DFT results

When NiHf2P in P21/m, #11 is calculated with r2SCAN, the unit cell volume is 128.7 Å³ and the number of formula units Z is 2. When SnSi7 in R3m, #160 is calculated with PET-OMat-S (machine-learned potential), the unit cell volume (hexagonal axes) is 530.1 Å³ and the number of formula units Z is 3. We ran PET-OMAD-S (machine-learned potential) on cubic perovskite SnPbO3 and found that its unit cell volume is 67.61 Å³ and its number of formula units Z is 1. When BiRhSb in P21/c, #14 is calculated with r2SCAN, the unit cell volume is 282.1 Å³, the number of formula units Z is 4 and the volume per atom is 23.51 Å³. We ran EAM (force field) on Au4Co in P-1, #2 and found that its unit cell volume is 78.95 Å³ and its number of formula units Z is 1. We ran HSE06 on Al4NAs2Bi in I-4, #82 and found that its unit cell volume is 328.9 Å³ and its number of atoms in the cell is 16. We ran PBE on Sn4Ni4TiZr3 in P-43m, #215 and found that its unit cell volume is 226.6 Å³ and its number of formula units Z is 1. When Al2BeSiP4 in I-4, #82 is calculated with r2SCAN, the unit cell volume (16 atoms) is 297.0 Å³ and the volume per atom is 18.56 Å³.